Formula	Symmetry	Method	Result
Ti2NbC2N	P3m1	DFT-LDA	volume of the conventional unit cell 59.62 Å³; number of atoms in the cell 6; volume per atom 9.936 Å³
Pd3Ta	P63/mmc	DFT (r2SCAN)	volume of the conventional unit cell (Z = 2) 121.8 Å³
MgAgYLa	P4mm	SCAN+rVV10	volume of the conventional unit cell 107.2 Å³; number of atoms in the cell 4; volume per atom 26.80 Å³
Nb2O3	C2/c	DFT (r2SCAN)	volume of the conventional unit cell 226.0 Å³; number of formula units Z 4
Lu4Se5S	Pm	hybrid DFT (HSE06)	volume of the conventional unit cell 274.8 Å³; number of atoms in the cell 10
Ni3P2	C2/m	DFT (r2SCAN)	volume of the conventional unit cell (10 atoms) 116.9 Å³
CHf2O6	C2	DFT (PBEsol)	volume of the conventional unit cell 237.7 Å³; number of atoms in the cell 18
Cu2LuLaO2Te2	P4mm	MACE-MPA-0 (machine-learned potential)	volume of the conventional unit cell 156.7 Å³; number of atoms in the cell 8
InZnAu2	P4mm	DFT (r2SCAN)	volume of the conventional unit cell (Z = 1) 73.84 Å³
ReMnBr6	Pnnm	r2SCAN+U	volume of the conventional unit cell 508.6 Å³; number of formula units Z 2
Ni2NaKO4	C2/m	r2SCAN+U	volume of the conventional unit cell 172.5 Å³; number of formula units Z 2
GaIn2SeS3	P3m1	rev-vdW-DF2	volume of the conventional unit cell 176.2 Å³; number of atoms in the cell 7
V2SnBaO8	P-3m1	hybrid DFT (HSE06)	volume of the conventional unit cell 196.4 Å³; number of formula units Z 1
MgZnO2	Pm	DFT (PBEsol)	volume of the conventional unit cell 189.7 Å³; number of formula units Z 4; volume per atom 11.86 Å³
BeSiB	F-43m	DFT (PBEsol)	volume of the conventional unit cell 116.5 Å³; number of formula units Z 4
Ga2Al2PAs2Sb	P2	DFT (r2SCAN)	volume of the conventional unit cell 189.4 Å³; number of formula units Z 1
AgRhY2	P4/mmm	DFT (r2SCAN)	volume of the conventional unit cell (Z = 1) 87.52 Å³
MgK2SiS4	P42/mcm	r2SCAN+rVV10	volume of the conventional unit cell (16 atoms) 367.8 Å³
Cu4AlTa	F-43m	hybrid DFT (HSE06)	volume of the conventional unit cell 320.8 Å³; number of atoms in the cell 24; volume per atom 13.37 Å³
Zn3Cd2MgO6	R3	DFT (PBEsol)	volume of the conventional unit cell (hexagonal axes, Z = 3) 471.9 Å³
SrBi2O6	P-31m	DFT (PBEsol)	volume of the conventional unit cell 144.1 Å³; number of atoms in the cell 9
TmNaSe2	R-3m	DFT (r2SCAN)	volume of the conventional unit cell (hexagonal axes) 300.7 Å³; number of formula units Z 3
VTaS5	Amm2	SevenNet-0 (machine-learned potential)	volume of the conventional unit cell 329.0 Å³; number of formula units Z 2; volume per atom 23.50 Å³
Rh4CrTi5	P4/mmm	PET-OMat-S (machine-learned potential)	volume of the conventional unit cell (10 atoms) 147.2 Å³